Calculated properties

Calculations on a Sn_In-V_In pair in ZB InP with HSE (remark: Sn_In–v_In(+1) can rearrange into a lower defect; Sn_In–v_In can rearrange into a lower defect; another spin is within 0.1 eV) yield a total magnetic moment in charge state +1 of 1 μB.

Calculations on B on Si's site next to P on Si's site in alpha-quartz SiO2 (space group P3221) with HSE yield a total magnetic moment in charge state +1 of 1 μB and a total magnetic moment in charge state 0 of 0 μB.

Calculations on a Mg_Zr-V_O pair in monoclinic ZrO2 with HSE (remark: the host may rearrange around Mg_Zr–v_O(+2)) yield a total magnetic moment in charge state +2 of 0 μB.

Calculations on a Mg_Al-Mg_Al pair in sapphire (Al2O3) with HSE (remark: another spin is within 0.1 eV) yield a total magnetic moment in charge state +1 of 3 μB.